formula, symmetry, method, volume of the unit cell [Å³], number of atoms in the cell, volume per atom [Å³]
NaAgZnSiTe₄, "I4̄, tetragonal", HSE06 hybrid DFT, 505.9, 16, 31.62